r2SCAN+rVV10 predicts that rhombohedral KLaO2(0001) on a cubic K2O(111) substrate has a work of separation of 0.630 J/m², a shortest distance across of 2.54 Å and an interface dipole of -0.851 eV. r2SCAN+rVV10 gives GeSeS (Pmm2, No. 25) (for T = 600 K) a lattice thermal conductivity (a) of 13 W/(m K), a lattice thermal conductivity (b) of 9.7 W/(m K) and a lattice thermal conductivity (c) of 0.58 W/(m K). r2SCAN predicts that Hf4Ga2CN (P-3m1, No. 164) has a field gradient Vzz (N) of -0.44 ×10²¹ V/m², a field gradient's asymmetry (N) of 0.00, a quadrupole coupling size (N) of 0.218 MHz and a highest NQR line (N) of 0.163 MHz. r2SCAN+U+rVV10 predicts that MnAuBr4 (P-1, No. 2) has a nearest neighbours (Au–Br) of 2.47 Å and a nearest neighbours (Mn–Br) of 2.56 Å.